DFT results

We ran HSE06 + SOC on holes in Li3AsO4 (space group Pmn21) and found that its 600 K Seebeck coefficient when doped to 1e+18 carriers per cubic centimeter is 833 μV/K, its 600 K Seebeck coefficient when doped to 1e+19 carriers per cubic centimeter is 634 μV/K, its 600 K Seebeck coefficient when doped to 1e+20 carriers per cubic centimeter is 437 μV/K and its 600 K Seebeck coefficient when doped to 1e+21 carriers per cubic centimeter is 248 μV/K.

When holes in cubic carnegieite AlNaSiO4 is calculated with r2SCAN + SOC (remark: The holes are so heavy that they may hop rather than move in bands, which the calculation assumes), the 600 K Seebeck coefficient when doped to 1e+18 carriers per cubic centimeter is 871 μV/K, the 600 K Seebeck coefficient when doped to 1e+19 carriers per cubic centimeter is 672 μV/K, the 600 K Seebeck coefficient when doped to 1e+20 carriers per cubic centimeter is 474 μV/K and the 600 K Seebeck coefficient when doped to 1e+21 carriers per cubic centimeter is 274 μV/K.

We ran HSE06 + SOC on conduction electrons in CdCu2SiTeS3 (space group Cm) and found that its 600 K Seebeck coefficient when doped to 1e+18 carriers per cubic centimeter is -395 μV/K, its 600 K Seebeck coefficient when doped to 1e+19 carriers per cubic centimeter is -209 μV/K and its 600 K Seebeck coefficient when doped to 1e+20 carriers per cubic centimeter is -88 μV/K.

We ran r2SCAN + SOC on electrons in Ba2Ca2Bi2Se (space group I4/mmm) (remark: The undoped crystal's own electrons and holes change the coefficient by 10 μV/K or more up to 10¹⁸ per cm³ at 600 K and up to 10¹⁹ at 900 K, and the second set's often at heavier doping and lower temperature too. Those values hang on the gap, and on giving electrons and holes the same relaxation time. r2SCAN usually makes a gap too narrow. HSE06 gives these bands a gap of 0.45 eV) and found that its 600 K Seebeck coefficient when doped to 1e+18 carriers per cubic centimeter is -168 μV/K, its 600 K Seebeck coefficient when doped to 1e+19 carriers per cubic centimeter is -243 μV/K and its 600 K Seebeck coefficient when doped to 1e+20 carriers per cubic centimeter is -105 μV/K.

We ran r2SCAN + SOC on holes in alpha'-Sr2SiO4 and found that its 600 K Seebeck coefficient when doped to 1e+18 carriers per cubic centimeter is 773 μV/K, its 600 K Seebeck coefficient when doped to 1e+19 carriers per cubic centimeter is 575 μV/K, its 600 K Seebeck coefficient when doped to 1e+20 carriers per cubic centimeter is 379 μV/K and its 600 K Seebeck coefficient when doped to 1e+21 carriers per cubic centimeter is 194 μV/K.

We ran r2SCAN + SOC on holes in TiTeSe4 (space group Imma) (remark: The undoped crystal's own electrons and holes change the coefficient by 10 μV/K or more up to 10¹⁸ per cm³ at 300 K, up to 10¹⁹ at 600 K and up to 10²⁰ at 900 K, and the second set's often at heavier doping and lower temperature too. Those values hang on the gap, and on giving electrons and holes the same relaxation time. r2SCAN usually makes a gap too narrow. HSE06 gives these bands a gap of 0.45 eV) and found that its 600 K Seebeck coefficient when doped to 1e+18 carriers per cubic centimeter is 105 μV/K, its 600 K Seebeck coefficient when doped to 1e+19 carriers per cubic centimeter is 158 μV/K and its 600 K Seebeck coefficient when doped to 1e+20 carriers per cubic centimeter is 121 μV/K.

When holes in TaInSr2O6 (space group Fm-3m) is calculated with r2SCAN + SOC, the 600 K Seebeck coefficient when doped to 1e+18 carriers per cubic centimeter is 824 μV/K, the 600 K Seebeck coefficient when doped to 1e+19 carriers per cubic centimeter is 626 μV/K, the 600 K Seebeck coefficient when doped to 1e+20 carriers per cubic centimeter is 428 μV/K and the 600 K Seebeck coefficient when doped to 1e+21 carriers per cubic centimeter is 235 μV/K.

When holes in Ir2S3 (space group Pbcn) is calculated with r2SCAN + SOC (remark: The undoped crystal's own electrons and holes change the coefficient by 10 μV/K or more up to 10¹⁸ per cm³ at 900 K, and the second set's often at heavier doping and lower temperature too. Those values hang on the gap, and on giving electrons and holes the same relaxation time. r2SCAN usually makes a gap too narrow), the 600 K Seebeck coefficient when doped to 1e+18 carriers per cubic centimeter is 613 μV/K, the 600 K Seebeck coefficient when doped to 1e+19 carriers per cubic centimeter is 417 μV/K, the 600 K Seebeck coefficient when doped to 1e+20 carriers per cubic centimeter is 236 μV/K and the 600 K Seebeck coefficient when doped to 1e+21 carriers per cubic centimeter is 118 μV/K.

When conduction electrons in Zn2PN3 (space group Cmc21) is calculated with r2SCAN + SOC, the 600 K Seebeck coefficient when doped to 1e+18 carriers per cubic centimeter is -442 μV/K, the 600 K Seebeck coefficient when doped to 1e+19 carriers per cubic centimeter is -249 μV/K and the 600 K Seebeck coefficient when doped to 1e+20 carriers per cubic centimeter is -91 μV/K.

We ran HSE06 + SOC on conduction electrons in RbCO2N5 (space group Cc) (remark: The electrons are so heavy that they may hop rather than move in bands, which the calculation assumes) and found that its 600 K Seebeck coefficient when doped to 1e+18 carriers per cubic centimeter is -817 μV/K, its 600 K Seebeck coefficient when doped to 1e+19 carriers per cubic centimeter is -619 μV/K, its 600 K Seebeck coefficient when doped to 1e+20 carriers per cubic centimeter is -420 μV/K and its 600 K Seebeck coefficient when doped to 1e+21 carriers per cubic centimeter is -218 μV/K.

We ran HSE06 + SOC on holes in K3MoO7P (space group C2/m) (remark: The holes are so heavy that they may hop rather than move in bands, which the calculation assumes) and found that its 600 K Seebeck coefficient when doped to 1e+18 carriers per cubic centimeter is 758 μV/K, its 600 K Seebeck coefficient when doped to 1e+19 carriers per cubic centimeter is 560 μV/K, its 600 K Seebeck coefficient when doped to 1e+20 carriers per cubic centimeter is 361 μV/K and its 600 K Seebeck coefficient when doped to 1e+21 carriers per cubic centimeter is 154 μV/K.

We ran r2SCAN + SOC on conduction electrons in PtK3H5 (space group P4/mbm) and found that its 600 K Seebeck coefficient when doped to 1e+18 carriers per cubic centimeter is -720 μV/K, its 600 K Seebeck coefficient when doped to 1e+19 carriers per cubic centimeter is -522 μV/K, its 600 K Seebeck coefficient when doped to 1e+20 carriers per cubic centimeter is -324 μV/K and its 600 K Seebeck coefficient when doped to 1e+21 carriers per cubic centimeter is -132 μV/K.